- Ti4La2O11 (C2/c, #15): DFT (r2SCAN) root mean square displacement (RMSD) of La along the crystallographic a axis at 298 K 0.080 Å, u_rms(La) along b at 298 K 0.078 Å, rms displacement of La along c at 298 K 0.067 Å, root mean square displacement (RMSD) of Ti along the crystallographic a axis at 298 K 0.072 Å, u_rms(Ti) along b at 298 K 0.067 Å, rms displacement of Ti along c at 298 K 0.074 Å
- Ag2ZnSnS4 (I-42m): DFT (r2SCAN) rms displacement of Ag along c at 298 K 0.148 Å, square root of the mean-square displacement (MSD) of Ag along an axis normal to c at 298 K 0.203 Å, rms displacement of Zn along c at 298 K 0.132 Å, square root of the mean-square displacement (MSD) of Zn along an axis normal to c at 298 K 0.121 Å, rms displacement of Sn along c at 298 K 0.108 Å, square root of the mean-square displacement (MSD) of Sn along an axis normal to c at 298 K 0.104 Å
- Sr2CoB2O6 (C2/m, #12): r²SCAN+U root mean square displacement (RMSD) of Sr along the crystallographic a axis at 298 K 0.072 Å, u_rms(Sr) along b at 298 K 0.081 Å, rms displacement of Sr along c at 298 K 0.090 Å, root mean square displacement (RMSD) of Co along the crystallographic a axis at 298 K 0.082 Å, u_rms(Co) along b at 298 K 0.068 Å, rms displacement of Co along c at 298 K 0.076 Å
- beta-SeO2: r²SCAN+rVV10 root mean square displacement (RMSD) of Se along the crystallographic a axis at 298 K 0.105 Å, u_rms(Se) along b at 298 K 0.107 Å, rms displacement of Se along c at 298 K 0.109 Å, root mean square displacement (RMSD) of O along the crystallographic a axis at 298 K 0.128 Å, u_rms(O) along b at 298 K 0.133 Å, rms displacement of O along c at 298 K 0.137 Å
- Y2O2(CO3) (Cmcm): DFT (r2SCAN) root mean square displacement (RMSD) of Y along the crystallographic a axis at 298 K 0.067 Å, u_rms(Y) along b at 298 K 0.073 Å, rms displacement of Y along c at 298 K 0.064 Å, root mean square displacement (RMSD) of C along the crystallographic a axis at 298 K 0.078 Å, u_rms(C) along b at 298 K 0.088 Å, rms displacement of C along c at 298 K 0.064 Å
- AlCs6Sb3 (P21/m, #11): r²SCAN+rVV10 root mean square displacement (RMSD) of Cs along the crystallographic a axis at 298 K 0.178 Å, u_rms(Cs) along b at 298 K 0.165 Å, rms displacement of Cs along c at 298 K 0.177 Å, root mean square displacement (RMSD) of Al along the crystallographic a axis at 298 K 0.133 Å, u_rms(Al) along b at 298 K 0.127 Å, rms displacement of Al along c at 298 K 0.131 Å
- Ba3Rh2ZrO9 (P63/mmc): DFT (r2SCAN) rms displacement of Ba along c at 298 K 0.093 Å, square root of the mean-square displacement (MSD) of Ba along an axis normal to c at 298 K 0.082 Å, rms displacement of Rh along c at 298 K 0.052 Å, square root of the mean-square displacement (MSD) of Rh along an axis normal to c at 298 K 0.056 Å, rms displacement of Zr along c at 298 K 0.056 Å, square root of the mean-square displacement (MSD) of Zr along an axis normal to c at 298 K 0.059 Å
- MgSb2Te4 (R-3m): r²SCAN+rVV10 rms displacement of Mg along c at 298 K 0.132 Å, square root of the mean-square displacement (MSD) of Mg along an axis normal to c at 298 K 0.119 Å, rms displacement of Sb along c at 298 K 0.133 Å, square root of the mean-square displacement (MSD) of Sb along an axis normal to c at 298 K 0.112 Å, rms displacement of Te along c at 298 K 0.119 Å, square root of the mean-square displacement (MSD) of Te along an axis normal to c at 298 K 0.103 Å
- GaLiSe2 (Pna21, #33): DFT (r2SCAN) root mean square displacement (RMSD) of Se along the crystallographic a axis at 298 K 0.117 Å, u_rms(Se) along b at 298 K 0.112 Å, rms displacement of Se along c at 298 K 0.112 Å
- InY3S6 (Pnnm, #58): DFT (r2SCAN) root mean square displacement (RMSD) of Y along the crystallographic a axis at 298 K 0.087 Å, u_rms(Y) along b at 298 K 0.087 Å, rms displacement of Y along c at 298 K 0.076 Å, root mean square displacement (RMSD) of In along the crystallographic a axis at 298 K 0.094 Å, u_rms(In) along b at 298 K 0.089 Å, rms displacement of In along c at 298 K 0.101 Å
- BaTm2O4 (Pnma): DFT (r2SCAN) root mean square displacement (RMSD) of Ba along the crystallographic a axis at 298 K 0.073 Å, u_rms(Ba) along b at 298 K 0.073 Å, rms displacement of Ba along c at 298 K 0.082 Å, root mean square displacement (RMSD) of Tm along the crystallographic a axis at 298 K 0.065 Å, u_rms(Tm) along b at 298 K 0.060 Å, rms displacement of Tm along c at 298 K 0.063 Å
- Ga4SnO8 (C2/m): DFT (r2SCAN) root mean square displacement (RMSD) of Ga along the crystallographic a axis at 298 K 0.064 Å, u_rms(Ga) along b at 298 K 0.060 Å, rms displacement of Ga along c at 298 K 0.065 Å, root mean square displacement (RMSD) of Sn along the crystallographic a axis at 298 K 0.073 Å, u_rms(Sn) along b at 298 K 0.051 Å, rms displacement of Sn along c at 298 K 0.059 Å
- ZrCu2TeSeS (C2/m, #12): DFT (r2SCAN) root mean square displacement (RMSD) of S along the crystallographic a axis at 298 K 0.101 Å, u_rms(S) along b at 298 K 0.103 Å, rms displacement of S along c at 298 K 0.102 Å
- Ba2BiCmO6 (P21/c, #14): DFT (r2SCAN) rms displacement at 298 K (Cm, a) 0.066 Å, rms displacement at 298 K (Cm, b) 0.067 Å, rms displacement of Cm along c at 298 K 0.067 Å, root mean square displacement (RMSD) of O along the crystallographic a axis at 298 K 0.110 Å, u_rms(O) along b at 298 K 0.123 Å, rms displacement of O along c at 298 K 0.110 Å
- PbK4O4 (P-1, #2): DFT (r2SCAN) root mean square displacement (RMSD) of O along the crystallographic a axis at 298 K 0.138 Å, u_rms(O) along b at 298 K 0.138 Å, rms displacement of O along c at 298 K 0.142 Å
- SnHfS3 (Pnma, #62): r²SCAN+rVV10 root mean square displacement (RMSD) of Hf along the crystallographic a axis at 298 K 0.108 Å, u_rms(Hf) along b at 298 K 0.081 Å, rms displacement of Hf along c at 298 K 0.104 Å, root mean square displacement (RMSD) of Sn along the crystallographic a axis at 298 K 0.136 Å, u_rms(Sn) along b at 298 K 0.120 Å, rms displacement of Sn along c at 298 K 0.178 Å
- MgSnTeO6 (P-31c): DFT (r2SCAN) rms displacement of O along c at 298 K 0.072 Å, square root of the mean-square displacement (MSD) of O along an axis normal to c at 298 K 0.067 Å
- Cd3MgTe4 (Amm2, #38): r²SCAN+rVV10 root mean square displacement (RMSD) of Te along the crystallographic a axis at 298 K 0.133 Å, u_rms(Te) along b at 298 K 0.138 Å, rms displacement of Te along c at 298 K 0.135 Å
- MgCa3Te4 (P4/mmm, #123): r²SCAN+rVV10 rms displacement of Ca along c at 298 K 0.111 Å, square root of the mean-square displacement (MSD) of Ca along an axis normal to c at 298 K 0.107 Å, rms displacement of Mg along c at 298 K 0.125 Å, square root of the mean-square displacement (MSD) of Mg along an axis normal to c at 298 K 0.247 Å, rms displacement of Te along c at 298 K 0.103 Å, square root of the mean-square displacement (MSD) of Te along an axis normal to c at 298 K 0.108 Å
- SnCdAg2S4 (I-42m, #121): r²SCAN+rVV10 rms displacement of S along c at 298 K 0.138 Å, square root of the mean-square displacement (MSD) of S along an axis normal to c at 298 K 0.152 Å
- MnPtSnO6 (P42nm): r²SCAN+U rms displacement of O along c at 298 K 0.059 Å, square root of the mean-square displacement (MSD) of O along an axis normal to c at 298 K 0.084 Å
- CaPO3F·2H2O (P-1, #2): r²SCAN+rVV10 root mean square displacement (RMSD) of P along the crystallographic a axis at 298 K 0.089 Å, u_rms(P) along b at 298 K 0.103 Å, rms displacement of P along c at 298 K 0.100 Å, root mean square displacement (RMSD) of O along the crystallographic a axis at 298 K 0.121 Å, u_rms(O) along b at 298 K 0.136 Å, rms displacement of O along c at 298 K 0.128 Å
- Sr2PrSbO6 (P21/c): DFT (r2SCAN) root mean square displacement (RMSD) of Sr along the crystallographic a axis at 298 K 0.089 Å, u_rms(Sr) along b at 298 K 0.087 Å, rms displacement of Sr along c at 298 K 0.090 Å, root mean square displacement (RMSD) of Pr along the crystallographic a axis at 298 K 0.070 Å, u_rms(Pr) along b at 298 K 0.067 Å, rms displacement of Pr along c at 298 K 0.071 Å
- CaMn2Bi2 (P-3m1): r²SCAN+rVV10 rms displacement of Ca along c at 298 K 0.119 Å, square root of the mean-square displacement (MSD) of Ca along an axis normal to c at 298 K 0.124 Å, rms displacement of Mn along c at 298 K 0.115 Å, square root of the mean-square displacement (MSD) of Mn along an axis normal to c at 298 K 0.123 Å, rms displacement of Bi along c at 298 K 0.107 Å, square root of the mean-square displacement (MSD) of Bi along an axis normal to c at 298 K 0.112 Å